zinc-blende aluminum arsenide, vacancy-assisted diffusion of substitutional antimony on arsenic sites, 1- charge state / HSE06 / migration barrier (in all three dimensions) 2.70 eV / top of the highest hop in which the guest moves 2.30 eV
anatase titanium dioxide, Ag_i migration, 1+ charge state / RPA+ on r2SCAN's orbitals (remark: this method missed its lab check) / migration barrier (in all three dimensions) 0.88 eV
rutile tin dioxide, vacancy-assisted diffusion of substitutional fluorine on oxygen sites, 1+ charge state / HSE06 (remark: The lowest form has the vacancy as far from the guest as the definition allows, so they may repel, and be kept together only by the definition; In r2SCAN, at the highest saddle, a mostly filled level lies 0.13 eV above the host's conduction edge, so with that method's gap the defect may not hold this charge there) / migration barrier (in all three dimensions) 2.67 eV / top of the highest hop in which the guest moves 2.21 eV
GaN, Sn migration by the interstitial mechanism, wurtzite, charge +4 / RPA+ on r2SCAN's orbitals (remark: In r2SCAN a form with the displaced host atom further from the guest, or the host further rearranged, lies up to 0.5 eV below the lowest compact form; this method missed its lab check) / migration barrier (within the (0 0 1) plane) 2.08 eV
corundum alumina, H_i migration, 1- charge state / HSE06 (remark: this method missed its lab check) / migration barrier (in all three dimensions) 1.41 eV
zinc-blende boron nitride, F_i migration, 1- charge state / r²SCAN (remark: r2SCAN's barrier changed by -0.42 eV from the smaller supercell to the larger, so it may not be converged in the cell's size) / migration barrier (in all three dimensions) 1.20 eV
zinc-blende ZnSe, Si_i migration, 2+ charge state / RPA+ on HSE06's orbitals (remark: this method missed its lab check) / migration barrier (in all three dimensions) 0.60 eV
ZnO (P63mc), Be migration by the vacancy mechanism, wurtzite, on Zn's site, paired with a vacancy of Zn, charge -2 / HSE06 / migration barrier (in all three dimensions) 1.65 eV / top of the highest hop in which the guest moves 1.65 eV
α-quartz silica, Al_i migration, 3+ charge state / RPA+ on HSE06's orbitals (remark: this method missed its lab check) / migration barrier (along [0 0 1]) 0.18 eV
fcc iridium, vacancy-assisted diffusion of substitutional zinc on iridium sites / r²SCAN / migration barrier (in all three dimensions) 2.43 eV / top of the highest hop in which the guest moves 0.54 eV / activation energy of diffusion 4.04 eV / vacancy formation energy 1.58 eV / solute-vacancy binding energy (positive if they attract) -0.03 eV
NiMg7O8 (P4/mmm), vacancy-mediated magnesium self-diffusion, ion charge: 2, path: the easiest / HSE06 on a learned potential's paths / migration barrier 2.11 eV
zinc-blende indium phosphide, vacancy-assisted diffusion of substitutional magnesium on indium sites, 4- charge state / HSE06 (remark: The guest and the vacancy have formal charges of one sign, so they may repel, and be kept together only by the definition; In r2SCAN a form with the empty site further from the guest, or the host further rearranged, lies up to 0.2 eV below the lowest compact form) / migration barrier (in all three dimensions) 1.70 eV / top of the highest hop in which the guest moves 1.25 eV
zinc-blende gallium antimonide, W_i migration, neutral charge state / r²SCAN (remark: At the highest saddle the closed shell isn't the lowest electronic state; If the spin changes on the way, to 2 unpaired electrons, the barrier in r2SCAN in the smaller cell could be as low as 1.24 eV; In r2SCAN, in the smaller cell, this record's own spin lies at only 1.50 eV at the highest saddle of the path with 2 unpaired electrons; If the spin changes on the way, to 4 unpaired electrons, the barrier in HSE06 could be as low as 1.10 eV) / migration barrier (in all three dimensions) 1.81 eV
ordered zinc-blende In0.5Ga0.5As, B_i migration, 1+ charge state / HSE06 / migration barrier (within the (0 0 1) plane) 1.10 eV
diamond-cubic silicon, O_i migration, neutral charge state / RPA+ on r2SCAN's orbitals (remark: At the highest saddle the closed shell isn't the lowest electronic state; r2SCAN's gap at that k-point is only 0.43 eV in one structure, and the RPA is unsure at small gaps) / migration barrier (in all three dimensions) 2.60 eV
zircon-type hafnium silicate, Ru_i migration, 1+ charge state, unpaired electrons: 1 / HSE06 (remark: If the spin changes on the way, to 3 unpaired electrons, the barrier in r2SCAN could be as low as 1.05 eV; If the spin changes on the way, to 3 unpaired electrons, the barrier in HSE06 could be as low as 1.08 eV) / migration barrier (along [0 0 1]) 1.44 eV